First-principles data

Cs3NaSe4 [Immm], on the lattice of Cs3NaTe4 by PBEsol+D3(BJ) -> hole mass (harmonic mean over directions) 1.415 m_e
ZrW2O8 [P-3m1] by LDA+U (remark: doubtful) -> hole mass (harmonic mean over directions) 4.133 m_e
K2AgBr7 [I4/mmm] by MS1 -> hole mass (harmonic mean over directions) 0.585 m_e
HfSn3O8 [C222] by LAK (remark: doubtful) -> hole mass (harmonic mean over directions) 3.185 m_e